Simulation summary

## Ru₆Ag₆CuNi₃ (space group No. 42), +4.5% [001]/[100] shear strain
hybrid DFT (HSE06) results
calculated E_gap: 0.00 eV

## AgSb₂Te₄ (space group No. 166)
r2SCAN+rVV10 results
calculated E_gap: 0.00 eV

## Sr₄Zr₃O₁₀ (space group No. 139), +1% [100] uniaxial strain
hybrid DFT (HSE06) results
calculated E_gap: 4.77 eV

## ZrPtSSe₃ (space group No. 156), biaxially strained by +0.75% in the (0001) plane
HSE06+D3(BJ) results
calculated E_gap: 0.18 eV

## Nb₃Pd₂ (space group No. 139)
r2SCAN-L results
calculated E_gap: 0.00 eV

## CaMoN₃ (space group No. 12)
DFT (r2SCAN) results
calculated E_gap: 1.17 eV

## Ba3Ho2Cu2PtO10 (space group C2/m)
hybrid DFT (HSE06) results
remark: 4f levels left out
calculated E_gap: 3.45 eV

## Re₃Ru₅ (space group No. 187)
r2SCAN-L results
calculated E_gap: 0.00 eV

## Sr₂PdO₃ (space group No. 71)
DFT (PBEsol) results
calculated E_gap: 0.17 eV

## CdHg₂ZnTe₂S₂ (space group No. 38)
DFT (PBEsol) results
calculated E_gap: 0.00 eV

## Cs2PuCl6 (space group Fm-3m)
hybrid DFT (HSE06) results
calculated E_gap: 3.15 eV

## WMo₃Se₄Te₄ (space group No. 8), 2D sheet, N = 2 layers
HSE06+D3 results
calculated E_gap: 1.24 eV